Simulation summary

crystal	space group	theory	result
Pd3Cu	P4/mmm	OFR2	unit-cell volume 55.41 Å³; number of atoms in the cell 4; volume per atom 13.85 Å³
Pb4 S1 Se1 Te2	P3m1	DFT (LDA)	unit-cell volume 288.8 Å³; number of formula units Z 1
CsTe2F9	P-1	r2SCAN+rVV10	unit-cell volume 410.9 Å³; number of formula units Z 2
As2 Cu1 K2 Rb3	R-3m	WC	unit-cell volume (hexagonal axes) 770.5 Å³; number of formula units Z 3
Cd4MgZnSe5Te	Cm	PET-OMat-S (machine-learned potential)	unit-cell volume (24 atoms) 706.0 Å³
Al1 C2 Ti1	P4/mmm	DFT (LDA)	unit-cell volume 38.48 Å³; number of formula units Z 1
Co1 F2	C2/m	r2SCAN+U	unit-cell volume (18 atoms) 197.5 Å³
Ge1 Si3 Ti4	P2₁/m	DFT-PBEsol	unit-cell volume 236.3 Å³; number of atoms in the cell 16